First-principles data

Q: What does r²SCAN give for tetragonal Co3Ir4Ru in P4/mmm?
A: The reflectance at 450 nm is 74 %, the reflectance at 550 nm is 75 %, the reflectance at 633 nm is 76 % and the reflectance at 650 nm is 76 %.

Task: estimate the r²SCAN result for RhOsO4 in Cmmm.
Answer: minimum Os–O interatomic distance 1.88 Å and minimum Rh–O interatomic distance 2.00 Å